Computed values

| Formula | Symmetry | Functional | Result |
|---|---|---|---|
| YSc3Al4 | Pmma | DFT-r2SCAN | field gradient Vzz (Y) 2.98 ×10²¹ V/m²; field gradient's asymmetry (Y) 0.31 |
| V2RhPt | P4/mmm | DFT-r2SCAN | field gradient Vzz (V) 2.59 ×10²¹ V/m²; field gradient's asymmetry (V) 0.14; quadrupole coupling size (V) 3.26 MHz; highest NQR line (V) 0.698 MHz; field gradient Vzz (Rh) 3.25 ×10²¹ V/m²; field gradient's asymmetry (Rh) 0.00 |
| Sc2SnTe | I41/amd | r2SCAN+rVV10 | field gradient Vzz (Sc) -2.03 ×10²¹ V/m²; field gradient's asymmetry (Sc) 0.94; quadrupole coupling size (Sc) 10.8 MHz; highest NQR line (Sc) 2.09 MHz; field gradient Vzz (Sn) -1.88 ×10²¹ V/m²; field gradient's asymmetry (Sn) 0.00 |
| K2PtCl6-type Rb2MoBr6 | - | r2SCAN+U+rVV10 | field gradient Vzz (Rb) 0.53 ×10²¹ V/m²; field gradient's asymmetry (Rb) 0.00; quadrupole coupling size (Rb) 1.69 MHz; highest NQR line (Rb) 0.847 MHz; field gradient Vzz (Mo) 14.9 ×10²¹ V/m²; field gradient's asymmetry (Mo) 0.00 |